Calculated properties

At the r2SCAN level, monoclinic Ir2Rh3Co4 (C2/m, monoclinic) shows a states at the Fermi level of 0.78 per eV per atom. According to r2SCAN, tetragonal Ga8Au (I4/mmm, tetragonal) has a states at the Fermi level of 0.36 per eV per atom. At the r2SCAN level, MnPdAs6 (C2/m) shows a states at the Fermi level of 0.41 per eV per atom. At the r2SCAN level, Ni2AlSi (P63/mmc) shows a states at the Fermi level of 0.27 per eV per atom. At the r2SCAN level, tetragonal AlPd6Se2 (I4mm, tetragonal) shows a states at the Fermi level of 0.45 per eV per atom. According to r2SCAN, cubic Rh7Fe (Fm-3m, cubic) has a states at the Fermi level of 0.90 per eV per atom. At the r2SCAN level, cubic Rh2Mg11 (I-43m, cubic) shows a states at the Fermi level of 0.45 per eV per atom. According to r2SCAN, In16Sn12Bi (Cm) has a states at the Fermi level of 0.42 per eV per atom. According to r2SCAN, cubic AuCu4Mn (F-43m, cubic) has a states at the Fermi level of 0.39 per eV per atom. At the r2SCAN level, AuSb2As (R-3m) shows a states at the Fermi level of 0.43 per eV per atom. At the r2SCAN level, La3PdIn11 (P4/mmm) shows a states at the Fermi level of 0.44 per eV per atom. According to r²SCAN+U+rVV10, K3TlMn2Br9 (P-3m1) has a states at the Fermi level of 0.12 per eV per atom. According to r2SCAN, orthorhombic Ga2Ag5Ca (Immm, orthorhombic) has a states at the Fermi level of 0.36 per eV per atom. According to r2SCAN, orthorhombic RhMoV6 (Cmmm, orthorhombic) has a states at the Fermi level of 0.76 per eV per atom. According to r2SCAN, tetragonal Rh2BaB2 (I4/mmm, tetragonal) has a states at the Fermi level of 0.22 per eV per atom. According to r2SCAN, ScPdAu (Cmcm) has a states at the Fermi level of 0.55 per eV per atom. According to r2SCAN, Ca3Pd3Au (Cmcm) has a states at the Fermi level of 0.36 per eV per atom. According to r2SCAN, rhombohedral Al2CuPt4Y (R-3m, rhombohedral) has a states at the Fermi level of 0.42 per eV per atom. At the r2SCAN level, Sc2Mg3Ag3 (R3m) shows a states at the Fermi level of 0.67 per eV per atom. At the r2SCAN level, hexagonal AgCu2Pd6 (P-6m2, hexagonal) shows a states at the Fermi level of 1.02 per eV per atom. According to r2SCAN, orthorhombic IrRh2W (Amm2, orthorhombic) has a states at the Fermi level of 0.71 per eV per atom. At the r2SCAN level, monoclinic In3ZnSr2 (Cm, monoclinic) shows a states at the Fermi level of 0.32 per eV per atom. At the r2SCAN level, tetragonal Pd4HfCa3 (P4/mmm, tetragonal) shows a states at the Fermi level of 0.44 per eV per atom. At the r2SCAN level, tetragonal Pd5MgCa4 (P4/mmm, tetragonal) shows a states at the Fermi level of 0.34 per eV per atom. According to r2SCAN, CaNi2Rh3 (P6/mmm) has a states at the Fermi level of 1.04 per eV per atom. At the r2SCAN level, Nb7Ga3 (C2/m) shows a states at the Fermi level of 0.61 per eV per atom. According to r2SCAN, Cu3Al (Pmmn) has a states at the Fermi level of 0.32 per eV per atom. According to r2SCAN, orthorhombic Zn3La2Ge6 (Cmcm, orthorhombic) has a states at the Fermi level of 0.23 per eV per atom. According to r2SCAN, Ti5N3H2 (R-3m) has a states at the Fermi level of 0.47 per eV per atom. According to r2SCAN, monoclinic PdIrZr2 (P21/m, monoclinic) has a states at the Fermi level of 0.72 per eV per atom. At the r2SCAN level, cubic CoFeZr2 (Fm-3m, cubic) shows a states at the Fermi level of 0.49 per eV per atom. At the r2SCAN level, orthorhombic RhCo2CaSi2 (Imma, orthorhombic) shows a states at the Fermi level of 0.48 per eV per atom.